{"formula": "Sc-Sn compound ScSn4", "sg": "Cmcm", "xc": "DFT-PBEsol", "volume of the conventional unit cell (20 atoms) [Å³]": 495.6}
{"formula": "SrMgZnN2 (strontium magnesium zinc nitride)", "sg": "Pnma", "xc": "HSEsol", "volume of the conventional unit cell (Z = 4) [Å³]": 262.4}
{"formula": "GaAs (gallium arsenide)", "sg": "R-3m", "xc": "DFT-PBEsol", "volume of the conventional unit cell (hexagonal axes) [Å³]": 276.3, "number of atoms in the cell": 12}
{"formula": "Ag2AuIrS4 (silver gold iridium sulfide)", "sg": "Pbam", "xc": "DFT-HSE06", "volume of the conventional unit cell (16 atoms) [Å³]": 319.2, "volume per atom [Å³]": 19.95}
{"formula": "SrNi2Si", "sg": "Pmmn", "xc": "DFT-r2SCAN", "volume of the conventional unit cell (Z = 2) [Å³]": 146.7}
{"formula": "TiNb5Al2C4 (titanium niobium aluminum carbide)", "sg": "P3m1", "xc": "PET-OMAD-S (machine-learned potential)", "volume of the conventional unit cell (Z = 1) [Å³]": 157.9}
{"formula": "Ra3BiBO3", "sg": "Pmn21", "xc": "r2SCAN+rVV10", "volume of the conventional unit cell [Å³]": 442.6, "number of atoms in the cell": 16, "volume per atom [Å³]": 27.66}
{"formula": "SnSi3", "sg": "R3m", "xc": "GFN1-xTB (tight binding)", "volume of the conventional unit cell (hexagonal axes) [Å³]": 289.5, "number of formula units Z": 3}
{"formula": "NiO (nickel oxide)", "sg": "R-3m", "xc": "LDA+U", "volume of the conventional unit cell (hexagonal axes) [Å³]": 52.19, "number of atoms in the cell": 6, "volume per atom [Å³]": 8.698}
{"formula": "Pb", "sg": "Fm-3m", "xc": "DFT-r2SCAN", "volume of the conventional unit cell (4 atoms) [Å³]": 124.7}
{"formula": "Y2Ir6B (yttrium iridium boride)", "sg": "Fm-3m", "xc": "DFT-r2SCAN", "volume of the conventional unit cell (Z = 4) [Å³]": 551.9}
{"formula": "KAg4Br5 (potassium silver bromide)", "sg": "C2221", "xc": "r2SCAN+rVV10", "volume of the conventional unit cell (Z = 4) [Å³]": 1018}
{"formula": "Rh2AgCu", "sg": "P1", "xc": "DFT-PBEsol", "volume of the conventional unit cell [Å³]": 55.55, "number of formula units Z": 1}
{"formula": "Lu4As2SbBi", "sg": "P2/m", "xc": "DFT-r2SCAN", "volume of the conventional unit cell (8 atoms) [Å³]": 206.6}
{"formula": "Ag3Au5Ga6", "sg": "Amm2", "xc": "DFT-r2SCAN", "volume of the conventional unit cell (28 atoms) [Å³]": 491.7}
{"formula": "LaZnAl2Ge (lanthanum zinc aluminum germanide)", "sg": "I4mm", "xc": "PET-OMat-S (machine-learned potential)", "volume of the conventional unit cell [Å³]": 201.9, "number of atoms in the cell": 10}
{"formula": "FeB-type TiSi", "xc": "rVV10", "volume of the conventional unit cell (Z = 4) [Å³]": 119.8}
{"formula": "KRbHfCl6 (potassium rubidium hafnium chloride)", "sg": "F-43m", "xc": "DFT-r2SCAN", "volume of the conventional unit cell (36 atoms) [Å³]": 1019}
{"formula": "Ag4Te3", "sg": "R-3m", "xc": "PET-MAD-S 1.6 (machine-learned potential)", "volume of the conventional unit cell (hexagonal axes) [Å³]": 523.2, "number of formula units Z": 3, "volume per atom [Å³]": 24.91}
{"formula": "NiGe (nickel germanide)", "sg": "Pmmn", "xc": "PET-OMAD-S (machine-learned potential)", "volume of the conventional unit cell [Å³]": 51.06, "number of formula units Z": 2}
{"formula": "Sc-In-Sn compound Sc3InSn2", "sg": "C2/c", "xc": "DFT-r2SCAN", "volume of the conventional unit cell (Z = 4) [Å³]": 547.9}
{"formula": "ZrTiSiGe", "sg": "Pmmm", "xc": "MACE-MPA-0 (machine-learned potential)", "volume of the conventional unit cell [Å³]": 68.98, "number of atoms in the cell": 4}
{"formula": "Y-Pt-In compound Y3Pt2In3", "sg": "P-62m", "xc": "r2SCAN+rVV10", "volume of the conventional unit cell [Å³]": 183.8, "number of formula units Z": 1}
{"formula": "B3As2Sb", "sg": "Imm2", "xc": "DFT-r2SCAN", "volume of the conventional unit cell (12 atoms) [Å³]": 180.8}